Computed values

Task: estimate the Boltzmann equation in r2SCAN+U result for CoCu<sub>2</sub>SiO<sub>5</sub> (C2/m).
Answer: share of the lattice thermal conductivity that is tunnelling between modes at 300 K by the Boltzmann equation in r2SCAN+U 10.00 % and mean width of the phonons, as a share of their frequency, at 300 K by the Boltzmann equation in r2SCAN+U 3.40 %